Within DFT-r2SCAN, SrCo<sub>2</sub>GeP in I4mm, No. 107 is found to have a shear modulus μ of 53.5 GPa, a Young's modulus of 133 GPa, a Poisson ratio of 0.24, a density ρ of 5.99 g/cm^3, a bulk modulus of 81.0 GPa and a universal anisotropy index (5G_V/G<sub>R</sub> + K<sub>V</sub>/K<sub>R</sub> − 6) of 1.0.

Within DFT-r2SCAN, Li<sub>3</sub>PaZr<sub>2</sub>S<sub>6</sub> in C2/m, No. 12 is found to have a net spin moment of 0.00 Bohr magnetons per atom.

Within DFT-r2SCAN, YPtAl in Pnma is found to have an elastic modulus c<sub>11</sub> of 166 GPa, an elastic modulus c<sub>12</sub> of 89.8 GPa, an elastic modulus c<sub>13</sub> of 96.6 GPa, an elastic modulus c<sub>22</sub> of 191 GPa, an elastic modulus c<sub>23</sub> of 96.0 GPa and an elastic modulus c<sub>33</sub> of 172 GPa.

CuGeSiP<sub>3</sub>(100) surface in Cm, No. 8 (top layer GeP, then CuP) was studied in DFT-r2SCAN, where its work function equals 4.95 eV.